{"compound": "Y3Cu2CmO8", "space_group": "P4mm", "method": "HSE06", "calculated band gap Eg [eV]": 2.07}
{"compound": "B2 In2 O7 Yb1", "space_group": "C2", "method": "HSE06", "calculated band gap Eg [eV]": 0.00}
{"compound": "Sr8PtSi2O14", "space_group": "C2", "method": "HSE06", "calculated band gap Eg [eV]": 4.04}
{"compound": "Al3 Fe2 Ru1", "space_group": "P4/mmm", "method": "HSEsol", "remark": "doubtful: it relaxed to a cell whose proportions differ from the given one's by over 8%", "calculated band gap Eg [eV]": 0.00}
{"compound": "S2 Te1", "space_group": "C2", "system": "at 1 GPa", "method": "r2SCANh", "calculated band gap Eg [eV]": 1.72}
{"compound": "Bi1 S1 Te1", "space_group": "P1", "method": "LDA", "calculated band gap Eg [eV]": 0.22}
{"compound": "NaZr4S8", "space_group": "R-3m", "method": "r2SCAN+rVV10", "calculated band gap Eg [eV]": 0.00}
{"compound": "(110)-oriented Cu1 Ni5 surface", "space_group": "P4/mmm", "system": "5.2 Å film", "method": "HSE06", "calculated band gap Eg [eV]": 0.00}
{"compound": "Ca2 Rh2 Sb1", "space_group": "C2/c", "method": "r2SCAN", "calculated band gap Eg [eV]": 0.00}
{"compound": "P2Se5", "space_group": "P21/c", "system": "on the r2SCAN+rVV10 structure", "method": "evGW0", "calculated band gap Eg [eV]": 2.49}
{"compound": "I2 Pu1 Se2", "space_group": "P-1", "method": "r2SCAN+rVV10", "calculated band gap Eg [eV]": 0.50}
{"compound": "Ag1 Cl6 Li1 Pb2", "space_group": "R3", "method": "LDA", "calculated band gap Eg [eV]": 3.12}